formula	space group	theory	result
AlGeSe	R-3m	r²SCAN+rVV10	volume of the conventional unit cell (hexagonal axes, 18 atoms) 435.8 Å³
Cr2W3O12	Pbcn	DFT-r2SCAN	volume of the conventional unit cell (68 atoms) 1101 Å³; volume per atom 16.19 Å³
anticotunnite Cs2S	-	PET-OMat-S (machine-learned potential)	volume of the conventional unit cell 508.8 Å³; number of atoms in the cell 12
Hf2O	P-3m1	revTPSS	volume of the conventional unit cell 45.23 Å³; number of formula units Z 1